1. ScNbSi2O8 (I-4m2), interstitial H: r²SCAN, against HSE06's band edges donor energy level below the bottom of the conduction band 0.88 eV, distance of the deepest charge transition level from the closer band edge 0.88 eV, H⁺ interstitial formation energy at the top of the valence band (chemical potential from H2 gas) -1.92 eV
2. Ba5SrO6 (C2/m): AFQMC on cohesion (against r²SCAN) cohesive energy correction ΔE_coh from AFQMC -0.09 eV/atom
3. Sr2LuWO6 (C2/m), neutral Sr vacancy (V_Sr), 30-atom supercell, referenced to the pure elements: r²SCAN defect formation enthalpy ΔH_f 2.1 eV
4. TaRuAs (Pnma): r²SCAN Fermi-level DOS including spin-orbit effects 0.23 per eV per atom
5. KCu4As2(10-11) surface (R-3m), terminated by half a layer of As over Cu: r²SCAN mean specific surface energy 0.86 J m-2, mean tensile surface stress averaged over in-plane directions 0.4 N/m
6. Pd6InBi2, (10-10) thin film, ~13 Å thick, indexed on the ordered crystal's axes: SCAN+rVV10 DOS within ~0.2 eV of E_F 0.327 states/eV per atom
7. AgAuTlBiCl6 (R3): GGA-PBEsol (remark: doubtful) lattice constant c 18.85 Å
8. MgCoSi3 (Cmmm): r²SCAN Co 3d PDOS at E_F (states/eV/Co atom) 0.77, Si 3p PDOS at E_F (states/eV/Si atom) 0.28
9. amorphous Hf76Y18La6 oxide: r²SCAN+rVV10 (remark: a learned potential made the glass) mass density 8.70 g/cm3
10. Ti5Ni3 (P4/mmm): PBEsol+DMFT at 600 K with a fixed double counting, paramagnetic PM-state E_gap (DMFT) 0.0 eV, mass enhancement m*/m from DFT+DMFT 1.26, Sommerfeld coefficient γ per formula unit from DMFT 25.4 mJ/(mol K²), largest unscreened (instantaneous) local moment along one axis within DMFT 1.66 μB, maximum persistent local magnetic moment along one axis in the paramagnetic state (DMFT) 0.21 μB
11. CdSnS2 (Amm2): rVV10 (remark: without LO-TO splitting) highest-frequency Γ mode without LO–TO splitting 193 cm-1
12. HfTi2Pd4As4 (Pm): HSE06 + SOC lowest principal conductivity over scattering time at 300 K without doping 9.6 ×10¹⁸ per Ω m s, lowest principal conductivity over scattering time at 600 K without doping 10 ×10¹⁸ per Ω m s, lowest principal conductivity over scattering time at 900 K without doping 11 ×10¹⁸ per Ω m s
13. B3N2P (I-4m2), -2.4% uniaxial strain along [110], other dimensions held: GFN1-xTB (tight binding) theoretical smallest direct gap 3.943 eV
14. Cs2InCrF6 (Fm-3m): r²SCAN+U theoretical band gap E_g 3.6 eV
15. TbTi2Ga4 (I4/mmm): r²SCAN mean atoms-in-molecules (AIM) basin volume for Tb 17.4 Å^3, mean atoms-in-molecules (AIM) basin volume for Ti 12.5 Å^3, mean atoms-in-molecules (AIM) basin volume for Ga 20.4 Å^3
16. AgCdGaTe3 (Cm): r²SCAN+rVV10 Ga a-axis RMS displacement at 298 K 0.127 Å, u_rms(Ga) along b at 298 K 0.135 Å, root-mean-square displacement of gallium along the c axis at 298 K 0.130 Å, Te a-axis RMS displacement at 298 K 0.132 Å, u_rms(Te) along b at 298 K 0.143 Å, root-mean-square displacement of tellurium along the c axis at 298 K 0.130 Å
17. La2O2(O2) (Amm2): r²SCAN stiffness matrix element C44 35.5 GPa, stiffness matrix element C55 49.6 GPa, stiffness matrix element C66 52.3 GPa
18. Tl2ReCl4F2 (C2/m): r²SCAN+rVV10 electron DOS effective mass 7.0 m₀, 300 K effective density of conduction-band states N_C 4.6e+20 per cm³, gap to the next-higher conduction band in the same spin channel 0.62 eV, hole eff. mass 6.5 m₀, density-of-states mass m_d* for holes 7.6 m₀, 300 K effective density of valence-band states N_V 5.2e+20 per cm³
19. Fe5Co6Si(001) surface (Immm): r²SCAN γ_surf 2.4 J m-2
20. Sc2IrCu (Fm-3m), biaxially strained by +1.6% in the (110) plane: LDA DOS within ~0.2 eV of E_F 0.620 states/eV per atom, avg. Fermi velocity v_F 4.678 10⁵ m/s
21. ErPSe4 (P-1): r²SCAN+D4 ΔH_f -1.0 eV/atom
22. V2W3Cr2 (R-3m): r²SCAN intensity reflection coefficient at 450 nm 56 %, intensity reflection coefficient at 550 nm 58 %, intensity reflection coefficient at 633 nm 58 %, intensity reflection coefficient at 650 nm 58 %
23. NiReF6 (R-3): r²SCAN+U slope of E_g versus pressure -14.3 meV/GPa, theoretical derivative of the band gap with respect to ln V 0.48 eV, theoretical dE_g^dir/d ln V -2.17 eV, logarithmic volume derivative of the magnetic moment 0.06, hydrostatic bulk modulus 33.8 GPa
24. MoWCo8Pt2 (P-4m2), 1 + 1 superlattice: MVS (remark: doubtful) DOS within ~0.4 eV of E_F 1.187 states/eV per atom, spin polarization near the Fermi level -58.20 %, largest local spin magnetic moment μ_spin 1.815 μB